DFT results

FeTe2 in C2/m, #12, double counting: fixed, bands: r2scan, kelvin: 600 by r²SCAN+DMFT at 600 K with a fixed double counting -> magnetic ions' share of the states at the poorer edge of the gap by DMFT, taken as 0 if there is no gap or a wide band sets it 0.00 %
MnCo in Pmma, #51 by HSE12 -> density of states within about 0.2 eV of the Fermi level 0.392 states/eV per atom, mean Fermi velocity 6.476 10⁵ m/s
Au2AgZn in P4/mmm, #123, at 6 GPa by r²SCAN+SOC -> volume 16 Å³/atom
Cd3Zn3O2Te4 in Cm, #8 by r2SCAN meta-GGA -> density of states within about 0.4 eV of the Fermi level 0.154 states/eV per atom
CuGaSe2(101)/InGaAs2(100) [zincblende (110)] interface by r²SCAN+rVV10 -> work of separation 0.74 J/m², shortest distance across 2.28 Å, interface dipole 0.19 eV
Mg5RhCu in C2/m, #12 by HSE06 hybrid DFT -> density of states within about 0.4 eV of the Fermi level 0.338 states/eV per atom
BaAu2GeSeS3 in P1, #1 by r²SCAN and r²SCAN+rVV10 (remark: signs depend on the cell's orientation) -> Pockels coefficient (r63) 0.47 pm/V, Pockels coefficient (r51) -0.40 pm/V, Pockels coefficient (r52) -0.39 pm/V, Pockels coefficient (r13) 0.28 pm/V, Pockels coefficient (r11) -0.26 pm/V, Pockels coefficient (r41) 0.23 pm/V
Au3NbSeTe3 in R3m by HLE17 -> calculated band gap 1.0 eV